formula & symmetry & theory & result \\
\hline
C$_{7}$H$_{7}$BO$_{3}$ & Cc, #9 & r2SCAN+rVV10 & formation energy -0.50 eV per atom \\
Cs$_{3}$VO(CO$_{3}$)(O$_{2}$)$_{2}$ & Cm, #8 & DFT (r2SCAN) & electrons per atom (filled shells, O 2p) 4.6; band centre from the valence band top (filled shells, O 2p) -3.48 eV \\
AgHg2InTe4 & I-42m & r2SCAN+rVV10 & mean Bader charge (Ag) 0.14 e; mean Bader charge (Hg) 0.17 e; mean Bader charge (In) 0.83 e; mean Bader charge (Te) -0.33 e \\
Au$_{3}$Zn$_{2}$In$_{2}$ & C2/m, #12 & DFT (r2SCAN) & mean Bader charge (Au) -0.78 e; mean Bader charge (Zn) 0.53 e; mean Bader charge (In) 0.63 e \\